[PBE] Cu₂InAlO₄ in C2/m: unit cell volume = 196.0 Å³, number of formula units Z = 2
[PET-OMat-S (machine-learned potential)] LiMg₂ in P6₃/mmc: unit cell volume (Z = 2) = 129.4 Å³
[PBEsol] NaBiZr₂O₆ in C2/m: unit cell volume (Z = 2) = 330.0 Å³
[HSE06] Rb₂HgO₂ in I4/mmm: unit cell volume (Z = 2) = 249.8 Å³